CaNiIn5 [P4/mmm]; r2SCAN meta-GGA (remark: metallic, and in good metals electrons carry most of the heat); B/G 2.11; compressional wave velocity 3.67 km/s; transverse wave speed cT 1.98 km/s; vm 2.21 km/s; Debye temperature (ΘD) 233 K; minimum lattice thermal conductivity 0.53 W/m·K
SrLaTi2O6 [Pc]; r2SCAN+U; energy separation between the spin-up and spin-down valence band maxima 3.16 eV; spin splitting between the conduction band edges 0.31 eV